DFT results

melt-quenched amorphous Ni34Zr66 by DFT (r2SCAN) (remark: a learned potential made the glass) → harmonic heat capacity at 100 K 0.222 J/(g K), harmonic heat capacity at 150 K 0.265 J/(g K), harmonic heat capacity at 200 K 0.283 J/(g K), harmonic heat capacity at 250 K 0.293 J/(g K), harmonic heat capacity at room temperature 0.298 J/(g K), harmonic heat capacity at 400 K 0.304 J/(g K)
amorphous Si58Al15B14Sr13 oxynitride with 50% N by r2SCAN+rVV10 (remark: a learned potential made the glass) → harmonic heat capacity at 500 K 0.865 J/(g K), harmonic heat capacity at 600 K 0.922 J/(g K)
amorphous In18Ag14Te68 by r2SCAN+rVV10 (remark: a learned potential made the glass) → harmonic heat capacity at 100 K 0.172 J/(g K), harmonic heat capacity at 150 K 0.188 J/(g K), harmonic heat capacity at 200 K 0.195 J/(g K), harmonic heat capacity at 250 K 0.198 J/(g K), harmonic heat capacity at room temperature 0.199 J/(g K), harmonic heat capacity at 400 K 0.201 J/(g K)
glassy Hf0.5Lu0.39Si0.11OxNy (N/(N+O) = 0.13) by r2SCAN+rVV10 (remark: a learned potential made the glass) → harmonic heat capacity at 100 K 0.121 J/(g K), harmonic heat capacity at 150 K 0.174 J/(g K), harmonic heat capacity at 200 K 0.216 J/(g K), harmonic heat capacity at 250 K 0.248 J/(g K), harmonic heat capacity at room temperature 0.271 J/(g K), harmonic heat capacity at 400 K 0.302 J/(g K)
glassy Al0.45Sr0.27Si0.23Ba0.05OxNy (N/(N+O) = 0.32) by r2SCAN+rVV10 (remark: a learned potential made the glass) → harmonic heat capacity at 500 K 0.691 J/(g K), harmonic heat capacity at 600 K 0.724 J/(g K)
glassy C19H16O7Si58 (2.457 g/cc) by r2SCAN+rVV10 (remark: a learned potential made the glass) → harmonic heat capacity at 100 K 0.237 J/(g K), harmonic heat capacity at 150 K 0.410 J/(g K), harmonic heat capacity at 200 K 0.560 J/(g K), harmonic heat capacity at 250 K 0.683 J/(g K), harmonic heat capacity at room temperature 0.780 J/(g K), harmonic heat capacity at 400 K 0.916 J/(g K)
glassy Si0.69P0.21Al0.1O2.055 by r2SCAN+rVV10 (remark: a learned potential made the glass) → harmonic heat capacity at 100 K 0.266 J/(g K), harmonic heat capacity at 150 K 0.415 J/(g K), harmonic heat capacity at 200 K 0.541 J/(g K), harmonic heat capacity at 250 K 0.647 J/(g K), harmonic heat capacity at room temperature 0.736 J/(g K), harmonic heat capacity at 400 K 0.872 J/(g K)
amorphous Zn80Al15In5 oxide by r2SCAN+rVV10 (remark: a learned potential made the glass) → harmonic heat capacity at 100 K 0.236 J/(g K), harmonic heat capacity at 150 K 0.336 J/(g K), harmonic heat capacity at 200 K 0.413 J/(g K), harmonic heat capacity at 250 K 0.470 J/(g K), harmonic heat capacity at room temperature 0.511 J/(g K), harmonic heat capacity at 400 K 0.563 J/(g K)
glassy Al0.79P0.21O1.71 by r2SCAN+rVV10 (remark: a learned potential made the glass) → harmonic heat capacity at 500 K 0.992 J/(g K), harmonic heat capacity at 600 K 1.05 J/(g K)
glassy Ga22Ge25Te53 by r2SCAN+rVV10 (remark: a learned potential made the glass) → harmonic heat capacity at 500 K 0.243 J/(g K), harmonic heat capacity at 600 K 0.244 J/(g K)
glassy As47Ge22Se31 by r2SCAN+rVV10 (remark: a learned potential made the glass) → harmonic heat capacity at 500 K 0.323 J/(g K), harmonic heat capacity at 600 K 0.325 J/(g K)
melt-quenched amorphous Ti0.75Al0.25 by DFT (r2SCAN) (remark: a learned potential made the glass; some cells are partly ordered) → harmonic heat capacity at 500 K 0.564 J/(g K), harmonic heat capacity at 600 K 0.570 J/(g K)